First-principles data

tetragonal Rb<sub>2</sub>WNCl<sub>5</sub> in I4/mmm | r2SCAN+rVV10 | volume of the conventional unit cell (Z = 4): 977.8 Å³
trigonal Mg<sub>2</sub>Ti<sub>4</sub>C<sub>3</sub>O<sub>3</sub> in P-3m1 | GGA-PBEsol | cell volume (12 atoms): 117.1 Å³